DFT results

formula & symmetry & method & inversion energy by r2SCAN (negative if inverted) [eV] \\
\hline
bismuth diselenide & C2/m & r2SCAN with spin-orbit coupling & 0.55 \\
Bi2GeTe4 & R-3m & r2SCAN with spin-orbit coupling & -0.22 \\
BaSn₂ & P-3m1 & r2SCAN with spin-orbit coupling & -1.45 \\
β-tin selenide & - & r2SCAN with spin-orbit coupling & 1.44 \\